Computed values

Calculations on Ga2Al3Sb5 in C2 with PET-OMAD-S (machine-learned potential) yield a frequency of the lowest Γ-point optical mode (negative values denote imaginary frequencies) of 67.75 cm-1, an average linear CTE at 300 K of 4.500 ppm/K, a Gruneisen gamma at 300 K of 0.498, a constant-pressure heat capacity at 300 K of 232.3 J/(mol K) and a S at 298.15 K of 352.2 J/(mol K). Calculations on Al5As4Sb in I-4m2 with DFT (PBEsol) yield a frequency of the lowest Γ-point optical mode (negative values denote imaginary frequencies) of 57.41 cm-1, an average linear CTE at 300 K of 3.240 ppm/K, a Gruneisen gamma at 300 K of 0.430, a constant-pressure heat capacity at 300 K of 222.6 J/(mol K) and a S at 298.15 K of 296.7 J/(mol K). With PET-OMAD-S (machine-learned potential), we obtain for In2GaAl2As5 in I-4m2 a frequency of the lowest Γ-point optical mode (negative values denote imaginary frequencies) of 44.18 cm-1, an average linear CTE at 300 K of 3.375 ppm/K, a Gruneisen gamma at 300 K of 0.399, a constant-pressure heat capacity at 300 K of 231.3 J/(mol K) and a S at 298.15 K of 349.8 J/(mol K). With r2SCAN meta-GGA, we obtain for CdAlSbTe in R3m a frequency of the lowest Γ-point optical mode (negative values denote imaginary frequencies) of 39.37 cm-1, an average linear CTE at 300 K of 5.932 ppm/K, a linear thermal expansivity normal to the c-axis at 300 K of 5.494 ppm/K, a linear thermal expansion coefficient parallel to the c axis at 300 K of 6.808 ppm/K, a Gruneisen gamma at 300 K of 0.691 and a constant-pressure heat capacity at 300 K of 94.72 J/(mol K). With DFT (PBEsol), we obtain for InAl3P4 in Pm a frequency of the lowest Γ-point optical mode (negative values denote imaginary frequencies) of 64.18 cm-1, an average linear CTE at 300 K of 3.350 ppm/K, a Gruneisen gamma at 300 K of 0.501, a constant-pressure heat capacity at 300 K of 169.76 J/(mol K) and a S at 298.15 K of 190.56 J/(mol K). Calculations on RhNiAl2 in Fm-3m with DFT (PBEsol) yield a frequency of the lowest Γ-point optical mode (negative values denote imaginary frequencies) of 168.8 cm-1, an average linear CTE at 300 K of 10.53 ppm/K, a Gruneisen gamma at 300 K of 1.989, a constant-pressure heat capacity at 300 K of 92.76 J/(mol K) and a S at 298.15 K of 108.40 J/(mol K). With r2SCAN meta-GGA, we obtain for VMo in Cmmm a frequency of the lowest Γ-point optical mode (negative values denote imaginary frequencies) of 240.8 cm-1, an average linear CTE at 300 K of 5.985 ppm/K, a Gruneisen gamma at 300 K of 1.572, a constant-pressure heat capacity at 300 K of 46.98 J/(mol K) and a S at 298.15 K of 53.02 J/(mol K). Calculations on barium sulfite (BaSO3) in P21/m with r2SCAN meta-GGA yield a frequency of the lowest Γ-point optical mode (negative values denote imaginary frequencies) of 77.88 cm-1, an average linear CTE at 300 K of 17.95 ppm/K, a Gruneisen gamma at 300 K of 1.540, a constant-pressure heat capacity at 300 K of 94.80 J/(mol K) and a S at 298.15 K of 119.35 J/(mol K). With DFT (PBEsol), we obtain for CdZnSeTe in R3m a frequency of the lowest Γ-point optical mode (negative values denote imaginary frequencies) of 38.14 cm-1, an average linear CTE at 300 K of 6.770 ppm/K, a Gruneisen gamma at 300 K of 0.733, a constant-pressure heat capacity at 300 K of 96.60 J/(mol K) and a S at 298.15 K of 166.52 J/(mol K). With PET-OMAD-S (machine-learned potential), we obtain for LuNiSiN in P4/nmm a frequency of the lowest Γ-point optical mode (negative values denote imaginary frequencies) of 79.62 cm-1, an average linear CTE at 300 K of 12.67 ppm/K, a Gruneisen gamma at 300 K of 2.022, a constant-pressure heat capacity at 300 K of 85.48 J/(mol K) and a S at 298.15 K of 101.92 J/(mol K). With r2SCAN meta-GGA, we obtain for CSi4 in C2/m a frequency of the lowest Γ-point optical mode (negative values denote imaginary frequencies) of 120.6 cm-1, an average linear CTE at 300 K of 2.394 ppm/K, a Gruneisen gamma at 300 K of 0.454, a constant-pressure heat capacity at 300 K of 90.25 J/(mol K) and a S at 298.15 K of 77.70 J/(mol K). With PET-OMAD-S (machine-learned potential), we obtain for Ga3AsSb2 in P3m1 a frequency of the lowest Γ-point optical mode (negative values denote imaginary frequencies) of 39.32 cm-1, an average linear CTE at 300 K of 6.238 ppm/K, a linear thermal expansivity normal to the c-axis at 300 K of 8.093 ppm/K, a linear thermal expansion coefficient parallel to the c axis at 300 K of 2.528 ppm/K, a Gruneisen gamma at 300 K of 0.664 and a constant-pressure heat capacity at 300 K of 142.74 J/(mol K). With PET-OMAD-S (machine-learned potential), we obtain for ZrSiN2O in Cc a frequency of the lowest Γ-point optical mode (negative values denote imaginary frequencies) of 139.6 cm-1, an average linear CTE at 300 K of -0.463 ppm/K, a Gruneisen gamma at 300 K of -0.111, a constant-pressure heat capacity at 300 K of 82.90 J/(mol K) and a S at 298.15 K of 78.15 J/(mol K). Calculations on Ca2SbI in R-3m with PET-OMAD-S (machine-learned potential) yield a frequency of the lowest Γ-point optical mode (negative values denote imaginary frequencies) of 48.90 cm-1, an average linear CTE at 300 K of 16.58 ppm/K, a linear thermal expansivity normal to the c-axis at 300 K of 15.03 ppm/K, a linear thermal expansion coefficient parallel to the c axis at 300 K of 19.70 ppm/K, a Gruneisen gamma at 300 K of 1.071 and a constant-pressure heat capacity at 300 K of 98.36 J/(mol K). Calculations on L12 TiIr3 with r2SCAN meta-GGA yield a frequency of the lowest Γ-point optical mode (negative values denote imaginary frequencies) of 130.0 cm-1, an average linear CTE at 300 K of 6.705 ppm/K, a Gruneisen gamma at 300 K of 2.318, a constant-pressure heat capacity at 300 K of 97.52 J/(mol K) and a S at 298.15 K of 132.04 J/(mol K). With DFT (PBEsol), we obtain for gallium antimonide (GaSb) in R-3m a frequency of the lowest Γ-point optical mode (negative values denote imaginary frequencies) of 36.65 cm-1, an average linear CTE at 300 K of 7.138 ppm/K, a linear thermal expansivity normal to the c-axis at 300 K of 7.211 ppm/K, a linear thermal expansion coefficient parallel to the c axis at 300 K of 6.992 ppm/K, a Gruneisen gamma at 300 K of 0.776 and a constant-pressure heat capacity at 300 K of 48.02 J/(mol K). When GaSb (F-43m) is measured, the linear thermal expansion coefficient is 6.7 10⁻⁶/K (300 K), the Grüneisen parameter is 0.75 (high-temperature value, thermal expansion) and the heat capacity is 11.6 cal/(mol K) (298 K, calorimetry). When GaSb (cubic, F-43m) is measured, the linear thermal expansion coefficient is 6.1 10⁻⁶/K (single crystal, 300 K) and the linear thermal expansion coefficient is 6.7 10⁻⁶/K (298 K). Calculations on niobium trialuminide (NbAl3) in P4/mmm with DFT (PBEsol) yield a frequency of the lowest Γ-point optical mode (negative values denote imaginary frequencies) of 89.34 cm-1, an average linear CTE at 300 K of 12.31 ppm/K, a linear thermal expansivity normal to the c-axis at 300 K of 12.39 ppm/K, a linear thermal expansion coefficient parallel to the c axis at 300 K of 12.16 ppm/K, a Gruneisen gamma at 300 K of 1.745 and a constant-pressure heat capacity at 300 K of 93.40 J/(mol K). With DFT (PBEsol), we obtain for MgMoIr2 in P4/mmm a frequency of the lowest Γ-point optical mode (negative values denote imaginary frequencies) of 109.8 cm-1, an average linear CTE at 300 K of 8.554 ppm/K, a Gruneisen gamma at 300 K of 2.006, a constant-pressure heat capacity at 300 K of 95.56 J/(mol K) and a S at 298.15 K of 125.64 J/(mol K). With PET-OMAD-S (machine-learned potential), we obtain for Cd2MgSeTe2 in Imm2 a frequency of the lowest Γ-point optical mode (negative values denote imaginary frequencies) of 34.24 cm-1, an average linear CTE at 300 K of 3.071 ppm/K, a Gruneisen gamma at 300 K of 0.303, a constant-pressure heat capacity at 300 K of 144.00 J/(mol K) and a S at 298.15 K of 262.68 J/(mol K). Calculations on MgCu2SiS2Se2 in Fmm2 with r2SCAN meta-GGA yield a frequency of the lowest Γ-point optical mode (negative values denote imaginary frequencies) of 69.52 cm-1, an average linear CTE at 300 K of 8.319 ppm/K, a Gruneisen gamma at 300 K of 0.991, a constant-pressure heat capacity at 300 K of 180.40 J/(mol K) and a S at 298.15 K of 245.20 J/(mol K). Calculations on Ba2RhNbO6 in Fm-3m with DFT (PBEsol) yield a frequency of the lowest Γ-point optical mode (negative values denote imaginary frequencies) of 121.7 cm-1, an average linear CTE at 300 K of 7.459 ppm/K, a Gruneisen gamma at 300 K of 1.590, a constant-pressure heat capacity at 300 K of 201.6 J/(mol K) and a S at 298.15 K of 216.3 J/(mol K). With DFT (PBEsol), we obtain for W2IrRu in P4/mmm a frequency of the lowest Γ-point optical mode (negative values denote imaginary frequencies) of 109.3 cm-1, an average linear CTE at 300 K of 6.291 ppm/K, a Gruneisen gamma at 300 K of 2.385, a constant-pressure heat capacity at 300 K of 98.80 J/(mol K) and a S at 298.15 K of 142.12 J/(mol K). Calculations on In5P3As2 in Imm2 with r2SCAN meta-GGA yield a frequency of the lowest Γ-point optical mode (negative values denote imaginary frequencies) of 49.46 cm-1, an average linear CTE at 300 K of 4.552 ppm/K, a Gruneisen gamma at 300 K of 0.611, a constant-pressure heat capacity at 300 K of 231.1 J/(mol K) and a S at 298.15 K of 346.3 J/(mol K). Calculations on Ca2MgTe3 in P-3m1 with r2SCAN meta-GGA yield a frequency of the lowest Γ-point optical mode (negative values denote imaginary frequencies) of 64.84 cm-1, an average linear CTE at 300 K of 16.88 ppm/K, a linear thermal expansivity normal to the c-axis at 300 K of 17.72 ppm/K, a linear thermal expansion coefficient parallel to the c axis at 300 K of 15.20 ppm/K, a Gruneisen gamma at 300 K of 1.659 and a constant-pressure heat capacity at 300 K of 148.26 J/(mol K).